Formula & Symmetry & Method & ħω_p [eV] & √⟨v_F²⟩ [×10⁵ m/s] & ρ$_{0λ}$ product [×10⁻¹⁶ Ω m²] & Lowest Drude plasma frequency [eV] & max. plasma freq. [eV] & Resistivity × MFP along the best axis [×10⁻¹⁶ Ω m²] \\
\hline
Sc3MgN & Cm & r2SCAN meta-GGA & 1.59 & 1.66 & 34.7 & 0.76 & 2.22 & 20.0 \\
ordered Ba$_{0.5}$Sr$_{0.25}$Ca$_{0.25}$ & Cmmm, orthorhombic & r2SCAN meta-GGA & 1.95 & 3.21 & 44.1 & 0.61 & 2.47 & 27.3 \\